Computed values

cubic lithium bismuthide, (1 1 1) slab; r2SCAN; specific surface energy: 0.44 J m-2
Sr4Ag3Au5 [Pm]; r2SCAN; g(EF): 0.30 per eV per atom